Calculated properties

DFT (r2SCAN) run on Al1 Au4 Ga2 La1 (No. 166) finished: states at Fermi level with spin-orbit coupling = 0.34 per eV per atom
DFT (r2SCAN) run on Cd1 Cu1 F6 K1 (No. 74) finished: energy above hull = 14 meV/atom, cohesive energy = 3.52 eV/atom, density = 4.23 g/cm³
r²SCAN+rVV10 run on Ga(010) on PtSi(011) (MnP structure) (remark: this method failed its lab check) finished: work of separation = 1.93 J/m², work of adhesion (at most twice the metal's surface energy) = 1.93 J/m²
SCAN run on Bi1 S5 Sb1 Sn2 (No. 36) (remark: doubtful: it includes the strain energy of another functional's geometry) finished: formation energy = -0.27 eV/atom
DFT (r2SCAN) run on (011)-oriented Cs2 O5 Os1 surface (No. 42) finished: surface energy = 0.17 J/m2
DFT (r2SCAN) run on (103)-oriented Ge1 Pt1 Sr2 surface (No. 11), terminated by Sr0.5Pt0.5Ge0.5 (out of Ge1 Pt1 Sr2) over Sr1.5Pt0.5Ge0.5 (out of Ge1 Pt1 Sr2) and Ge1 Pt1 Sr2 finished: work function = 2.85 eV
r²SCAN+rVV10 run on Ag1 In1 Se4 Si1 (No. 82), at a temperature of 600 K finished: frequency below which heat is carried (50%) = 22 cm-1, frequency below which heat is carried (90%) = 62 cm-1
r²SCAN with HSE06 band edges run on Ga1 In1 O4 Zn1 (No. 160), point defect Co_Zn, in the growth regime where the defect forms most readily finished: formation energy with Fermi level at valence band top (charge +3) = -2.34 eV, formation energy with Fermi level at valence band top (charge +2) = -2.63 eV, formation energy with Fermi level at valence band top (charge +1) = -1.83 eV, formation energy with Fermi level at valence band top (charge 0) = 0.15 eV
revPBE+D3 run on Co1 Fe2 O4 (No. 74) (remark: D3 may have made this false) finished: spin moment of Co = 2.38 μB, spin moment of Fe = 3.51 μB
PBE0 run on α-LiIO3 finished: calculated band gap = 6.14 eV; vs measured: band gap 4.37 eV (298 K)
LAK run on I1 K1 (No. 225) finished: isotropic shear modulus = 7.33 GPa, isotropic Young's modulus = 18.9 GPa, isotropic Poisson's ratio = 0.289, elastic constant C11 = 36.5 GPa, elastic constant C12 = 4.2 GPa, elastic constant C13 = 4.2 GPa; vs measured: shear modulus 5.97 GPa (rock salt, single crystal, 295 K, Hill average of single-crystal constants, ultrasonic pulse), Young's modulus 15 GPa (polycrystal, 298 K), Poisson's ratio 0.3, C11 27.55 GPa (single crystal, 298 K), C12 4.5 GPa (NaCl type, single crystal, 298 K)
DFT (r2SCAN) run on O9 P2 Sr2 Ti1 (No. 9) finished: elastic constant (C44) = 62.9 GPa, elastic constant (C55) = 76.8 GPa, elastic constant (C66) = 38.6 GPa, elastic constant (C15) = -19.3 GPa, elastic constant (C25) = 3.6 GPa, elastic constant (C35) = 6.9 GPa
DFT (r2SCAN) run on Ca1 S3 (No. 41), (001) biaxial strain, ε_∥ = -2.25%, ε_⊥ = 0 finished: lowest optical phonon at the zone centre (negative if imaginary) = 15.90 cm⁻¹
r²SCAN+rVV10 run on P42/mnm RuO2(100) on Fd-3m C(110) finished: shortest distance across = 1.35 Å
DFT (r2SCAN) run on Al3 Cu2 Ni1 Sc3 (No. 189) finished: interband ε2 (0.5 eV) = 27, interband ε2 (0.75 eV) = 50, interband ε2 (1 eV) = 27, interband ε2 (1.25 eV) = 30, interband ε2 (1.5 eV) = 28, interband ε2 (2 eV) = 22
DFT (r2SCAN) run on Ni4 Pa3 Si4 (No. 71) finished: electrons per atom (filled shells, Pa 6d) = 3.4, band centre from the Fermi level (filled shells, Pa 6d) = -3.02 eV, electrons per atom (filled shells, Pa 5f) = 1.5, band centre from the Fermi level (filled shells, Pa 5f) = -1.43 eV, electrons per atom (filled shells, Ni 3d) = 8.8, band centre from the Fermi level (filled shells, Ni 3d) = -2.58 eV
DFT (r2SCAN) run on Ni2Rh2Zn3 (C2/m) finished: interband ε2 (3 eV) = 10, interband ε2 (5 eV) = 8.2
DFT (r2SCAN) run on Ga1 P1, vacancy-mediated Mg diffusion on the Ga sublattice, net charge -4 (remark: The guest and the vacancy have formal charges of one sign, so they may repel, and be kept together only by the definition; In r2SCAN a form with the empty site further from the guest, or the host further rearranged, lies up to 0.3 eV below the lowest compact form; The r2SCAN search in 216 sites also met a path whose top is at only about 1.8 eV; this method missed its lab check) finished: migration barrier (in all three dimensions) = 2.13 eV
r²SCAN+rVV10 run on As1 Ba8 Pt3 (No. 166) finished: mean Bader charge (Ba) = 0.90 e, mean Bader charge (Pt) = -1.75 e, mean Bader charge (As) = -1.85 e
DFT (r2SCAN) run on As3 P2 Te1 Y6 (No. 12) finished: elastic constant (C44) = 80.9 GPa, elastic constant (C55) = 49.9 GPa, elastic constant (C66) = 46.0 GPa, elastic constant (C15) = 16.8 GPa, elastic constant (C25) = -8.4 GPa, elastic constant (C35) = -7.3 GPa
r²SCAN+rVV10 run on K2 Np1 Pa1 S4 (No. 10) finished: largest spin moment within a sphere = 3.73 μB
DFT (r2SCAN) run on monoclinic BaBiO3 (No. 12) finished: shear modulus = 46.2 GPa, Young's modulus = 123 GPa, Poisson ratio = 0.33, density = 7.90 g/cm³, hydrostatic bulk modulus = 119 GPa, universal anisotropy index = 0.47; vs measured: bulk modulus 157 GPa (high-pressure X-ray diffraction); BaBiO3 (orthorhombic): density 7.88 g/cm³
r²SCAN+rVV10 run on cubic MgAl2O4(100)/cubic ZnCr2O4(100) finished: shortest distance across = 1.90 Å
DFT (r2SCAN) run on Rb2KPbF8 (P2/m) finished: electron density of states mass = 10 m_e, effective density of conduction states at 300 K = 8e+20 per cm³, distance to the next conduction band of its spin = 2.03 eV, distance to the conduction bottom of the other spin = 2.05 eV, hole mass = 32 m_e, hole density of states mass = 14 m_e
DFT (r2SCAN) run on Ga1 Mn1 (No. 166) finished: net magnetic moment = 0.00 μB/atom
PBEsol+SOC run on TiVAl2 (P4/mmm), (110) surface, 3.8 Å film finished: net magnetic moment = 0.17 μB/atom
r²SCAN+U run on Fe1 Mg7 O16 Si4 (No. 2) finished: gap slope with pressure = -2.7 meV/GPa, calculated gap slope with log volume = 0.35 eV, calculated least direct gap slope with log volume = 0.31 eV, log moment slope with log volume = 0.00, hydrostatic bulk modulus = 130 GPa
r²SCAN+rVV10 run on C12H9InO6 (No. 26) finished: electron mass within layers = 5.3 m_e, electron density of states mass = 5.2 m_e, effective density of conduction states at 300 K = 3e+20 per cm³, distance to the next conduction band = 0.07 eV, hole mass = 2.1 m_e, hole mass within layers = 4.4 m_e
DFT (r2SCAN) run on N1 Sn1 Ti6 (No. 166) finished: formation energy = -0.65 eV/atom
r²SCAN with spin–orbit coupling run on Rb3 Sc2 Se6 Y1 (No. 12) finished: valence spin splitting = 0.00 meV, valence spin splitting coefficient α = 0.00 eV Å, conduction spin splitting = 0.00 meV, conduction spin splitting coefficient α = 0.00 eV Å
hybrid DFT (HSE06) run on H2 I2 Pa1 (No. 166) finished: sizes of the largest moments within atomic spheres (Pa) = 0.75 μB
DFT (r2SCAN) run on Ba1 Mo1 Se6 Sr2 (No. 140) finished: formation energy = -1.41 eV/atom